DFT results

Formula, Symmetry, System, Method, Remark, Result
rhombohedral Ba3Dy4O9, R32, -, r²SCAN, 4f levels left out, E_hull 21 meV/atom; D_calc 7.35 g/cm^3
tetragonal gallium(III) selenide, I41md, -, r2SCAN+rVV10 and r2SCAN, signs depend on the cell's orientation, piezoelectric charge constant (d15) -3.6 pC/N; piezoelectric charge constant (d31) -1.2 pC/N; piezoelectric charge constant (d33) 1.1 pC/N
hexagonal Ba3(BO3)P, P63/mmc, -, r²SCAN, -, ω_max 1249 cm⁻¹; highest longitudinal-optic mode frequency at the Brillouin zone centre 1246 cm⁻¹; phonon band center 324 cm⁻¹; equivalent Debye temperature for the first phonon frequency moment 622 K; widest gap in the phonon density of states 296 cm⁻¹; zero-point energy (ZPE) 60.3 meV/atom
Cs3Pb2Br7, I4/mmm, -, r2SCAN shifted to the HSE06 gap+SOC, -, calculated absorption onset relative to the band gap 0.00 eV; direct optical absorption onset E_onset at 10 μm⁻¹ 2.97 eV; direct absorption coefficient at 589 nm 3.4 per μm; ideal PCE at 0.5 μm absorber thickness (direct transitions only) 28.8 %
orthorhombic LaZr2, Cmcm, -, r²SCAN, -, average Bader volume of La 29.6 Å3; average Bader volume of Zr 26.8 Å3
triclinic Na2Cd3(P2O7)2, P-1, -, r²SCAN, -, optical permittivity ε_opt 2.83; ionic dielectric constant ε_ion 5.00; RI 1.68; optical birefringence 0.034; sub-bandgap reflectance 0.065; electronic dipole polarizability 25.5 Å³ per formula unit
Cs2TlSb, P21/m, -, r2SCAN+SOC, -, valence-band spin-splitting energy 0.00 meV; linear-in-k valence-band spin-splitting parameter 0.00 eV Å; spin splitting of the conduction band 0.00 meV; conduction band spin splitting parameter αc 0.00 eV Å
rhombohedral PdCoO2(0001) on top of GaSe(0001) (P63/mmc), -, -, r2SCAN+rVV10 with HSE06 band edges, this method failed a lab check: a barrier's change between two metals on one substrate, n-type barrier height 0.80 eV; p-type barrier height 0.99 eV
monoclinic Y4CTe, C2/c, -, r²SCAN, -, resistivity–mean free path product along the worst axis 65.2 ×10⁻¹⁶ Ω m²; current spin polarisation P 7 %
tetragonal CoNiPdPt, I-4m2, -, r2SCAN+SOC, -, Pt orbital magnetic moment (spin quantization axis along a) 0.130 Bohr magnetons
YAl0.625Ti0.375O3, Pnma, random alloy, r2SCAN+U, -, mean absolute spin magnetic moment within Ti atomic spheres 0.66 Bohr magnetons
monoclinic Tl2CoBr4, P21/m, -, r2SCAN+U+rVV10, -, Curie–Weiss temperature -9.4 K